{"compound": "hexagonal Li5NbO4", "space_group": "P63/mmc", "method": "r2SCAN", "density [g/cm³]": 3.35, "energy above competing phases [meV/atom]": 286, "cohesive energy [eV/atom]": 4.51}
{"compound": "trigonal Ti6Mn9Ga2Si", "space_group": "P-3m1", "method": "r2SCAN", "density [g/cm³]": 6.14, "cohesive energy [eV/atom]": 4.01, "states at Fermi level [per eV per atom]": 0.79}
{"compound": "rhombohedral HfSiCSn", "space_group": "R3m", "method": "r2SCAN", "density [g/cm³]": 7.453, "mean distance to the nearest neighbour [Å]": 2.130, "lattice constant a [Å]": 3.335, "lattice constant c [Å]": 23.41, "mean distance from the Hf site to its 4 nearest neighbours [Å]": 2.855}
{"compound": "hexagonal W2OsN", "space_group": "P-6m2", "method": "r2SCAN", "density [g/cm³]": 18.88, "energy above competing phases [meV/atom]": 185, "cohesive energy [eV/atom]": 7.32, "states at Fermi level [per eV per atom]": 0.41}
{"compound": "orthorhombic Ti3Ge", "space_group": "Pmmn", "method": "r2SCAN", "density [g/cm³]": 5.61}
{"compound": "L21 HfPd2Sn", "system": "+1.6% biaxial strain parallel to (001)", "method": "r2SCAN", "density [g/cm³]": 12.01, "mean distance to the nearest neighbour [Å]": 2.841, "shortest distance from Hf to its first shell of neighbours [Å]": 2.841, "longest distance from Hf to its first shell of neighbours [Å]": 2.841, "strain normal to the (001) plane [%]": -3.201}
{"compound": "Sr4Te3", "space_group": "R-3m", "method": "r2SCAN", "density [g/cm³]": 4.19, "energy above competing phases [meV/atom]": 53, "cohesive energy [eV/atom]": 3.69, "states at Fermi level [per eV per atom]": 0.18}
{"compound": "orthorhombic BaLaSn3", "space_group": "Cmcm", "method": "r2SCAN", "density [g/cm³]": 6.04}
{"compound": "orthorhombic Ta6W5Co", "space_group": "Immm", "method": "r2SCAN", "density [g/cm³]": 17.41, "mean distance to the nearest neighbour [Å]": 2.758, "lattice constant a [Å]": 4.531, "lattice constant b [Å]": 6.399, "lattice constant c [Å]": 13.58, "mean distance from W to its 8 nearest neighbours [Å]": 2.774}
{"compound": "monoclinic ScTa3N6", "space_group": "Cm", "method": "r2SCAN", "density [g/cm³]": 8.25, "energy above competing phases [meV/atom]": 93, "cohesive energy [eV/atom]": 7.03}
{"compound": "tetragonal Li21Cr6Mn2Si16H2F17", "space_group": "I4/mmm", "method": "r2SCAN", "density [g/cm³]": 3.54, "energy above competing phases [meV/atom]": 31, "cohesive energy [eV/atom]": 4.21, "states at Fermi level [per eV per atom]": 0.02}
{"compound": "amorphous Al/La-doped HfO2 (8 cation % Al and 8 cation % La)", "method": "r2SCAN+rVV10", "remark": "a learned potential made the glass", "density [g/cm³]": 8.739, "Young's modulus [GPa]": 142.663, "mean coordination of the cations": 6.271, "mean bond length [Å]": 2.127, "formation energy [eV/atom]": -3.697}
{"compound": "monoclinic CrV2O7", "space_group": "C2/c", "method": "r2SCAN", "density [g/cm³]": 4.46, "energy above competing phases [meV/atom]": 60, "cohesive energy [eV/atom]": 5.61, "states at Fermi level [per eV per atom]": 0.08}
{"compound": "a-IGZO (Zn:Ga:In = 69:22:9)", "method": "r2SCAN+rVV10", "remark": "a learned potential made the glass", "density [g/cm³]": 5.529, "Young's modulus [GPa]": 90.769, "mean coordination of the cations": 4.305, "mean bond length [Å]": 1.977, "formation energy [eV/atom]": -1.672}
{"compound": "rhombohedral Fe53Bi", "space_group": "R32", "method": "r2SCAN", "density [g/cm³]": 7.82, "energy above competing phases [meV/atom]": 161, "cohesive energy [eV/atom]": 4.46, "states at Fermi level [per eV per atom]": 0.55}
{"compound": "monoclinic Ga2Se5", "space_group": "C2", "method": "r2SCAN+rVV10", "density [g/cm³]": 5.03, "cohesive energy [eV/atom]": 3.26}
{"compound": "CoHf2Se6", "space_group": "R-3m", "method": "r2SCAN+rVV10", "density [g/cm³]": 7.35, "energy above competing phases [meV/atom]": 178, "cohesive energy [eV/atom]": 4.81, "states at Fermi level [per eV per atom]": 0.41}
{"compound": "orthorhombic BaGe5", "space_group": "Imma", "method": "r2SCAN", "remark": "elastically unstable", "density [g/cm³]": 5.81}
{"compound": "Li4InO2", "space_group": "C2/m", "method": "r2SCAN", "density [g/cm³]": 3.72, "energy above competing phases [meV/atom]": 134, "cohesive energy [eV/atom]": 3.62, "states at Fermi level [per eV per atom]": 0.11}
{"compound": "amorphous Hf80Y11Mg9 oxide", "method": "r2SCAN+rVV10", "remark": "a learned potential made the glass", "density [g/cm³]": 8.510, "Young's modulus [GPa]": 129.259, "mean coordination of the cations": 6.181, "mean bond length [Å]": 2.118, "formation energy [eV/atom]": -3.698}
{"compound": "Gd3ScO6", "space_group": "Ia-3", "method": "r2SCAN", "density [g/cm³]": 6.91, "energy above competing phases [meV/atom]": 42, "cohesive energy [eV/atom]": 7.03}
{"compound": "tetragonal Ti3CrPt12", "space_group": "P4/mmm", "method": "r2SCAN", "density [g/cm³]": 17.52, "energy above competing phases [meV/atom]": -3, "cohesive energy [eV/atom]": 6.15, "states at Fermi level [per eV per atom]": 0.52}
{"compound": "rhombohedral PtTe", "space_group": "R-3m", "method": "optB86b-vdW", "density [g/cm³]": 11.61, "energy above competing phases [meV/atom]": -5, "states at Fermi level [per eV per atom]": 0.48}
{"compound": "monoclinic TlGaSe", "space_group": "C2/m", "system": "non-spin-polarized", "method": "r2SCAN+rVV10", "density [g/cm³]": 6.94, "cohesive energy [eV/atom]": 3.06, "states at Fermi level [per eV per atom]": 0.009}
{"compound": "hexagonal WCo7", "space_group": "P-6m2", "method": "r2SCAN", "density [g/cm³]": 11.2}
{"compound": "tetragonal ordered In0.5Ga0.5As", "space_group": "P-42c", "method": "r2SCAN+rVV10", "density [g/cm³]": 5.52, "energy above competing phases [meV/atom]": 16, "cohesive energy [eV/atom]": 3.33}
{"compound": "NaSr4GaAs2Te3", "space_group": "C2/c", "method": "r2SCAN+rVV10", "density [g/cm³]": 4.69, "energy above competing phases [meV/atom]": 26, "cohesive energy [eV/atom]": 3.81}
{"compound": "Y2AgGaO5", "space_group": "P-6m2", "method": "r2SCAN", "density [g/cm³]": 5.65, "cohesive energy [eV/atom]": 5.88}
{"compound": "monoclinic In2SeS2", "space_group": "Cc", "method": "r2SCAN+rVV10", "density [g/cm³]": 4.69, "cohesive energy [eV/atom]": 3.54}
{"compound": "Ti6WIn", "space_group": "R-3m", "method": "r2SCAN", "density [g/cm³]": 6.88}
{"compound": "orthorhombic La3NbO7", "space_group": "C2221", "method": "r2SCAN", "density [g/cm³]": 6.14}
{"compound": "a-Y15.4Zr15.4Hf5O64.1", "method": "r2SCAN+rVV10", "remark": "a learned potential made the glass", "density [g/cm³]": 5.98}